Simulation summary

BaGa$_{3}$Pt [I4mm] was studied in r²SCAN (remark: metallic, and in good metals electrons carry most of the heat), where its electronic thermal conductivity from the Wiedemann–Franz law at 300 K equals 29 W/(m K), its Pugh's ductility index (B/G) equals 2.21, its P-wave velocity V$_{P}$ equals 3.72 km/s, its shear sound velocity equals 1.97 km/s, its mean acoustic wave velocity equals 2.21 km/s, its Debye temperature (Θ$_{D}$) equals 235 K and its minimum lattice thermal conductivity equals 0.55 W/(m K). Be$_{2}$InO$_{6}$P [C2/c] was studied in r²SCAN, where its principal EFG component V$_{zz}$ at the Be site equals 0.48 ×10²¹ V/m², its EFG asymmetry parameter η at the Be site equals 0.14, its magnitude of e²qQ/h at the Be site equals 0.615 MHz, its highest nuclear quadrupole resonance frequency of beryllium equals 0.309 MHz, its principal EFG component V$_{zz}$ at the In site equals -10.3 ×10²¹ V/m² and its EFG asymmetry parameter η at the In site equals 0.87. AuO$_{2}$Y [P6$_{3}$/mmc] was studied in r2SCAN shifted to the HSE06 gap, where its zero-frequency electronic refractive index equals 2.24, its electronic contribution to the dielectric constant equals 5.02, its index of refraction n for 589 nm light equals 2.35, its long-wavelength refractive-index anisotropy equals 0.125, its birefringence Δn at 589 nm equals 0.188 and its Abbe number equals 14. The 119Sn Mössbauer spectrum of Na$_{10}$Sn$_{12}$Sr [I-43m] was studied in r²SCAN, where its Sn IS vs. CaSnO$_{3}$ or SnO$_{2}$ equals 2.28 mm/s, its Sn quadrupole splitting equals 0.85 mm/s, its principal EFG component V$_{zz}$ at the Sn site equals -9.48 ×10²¹ V/m² and its EFG asymmetry parameter η at the Sn site equals 0.72.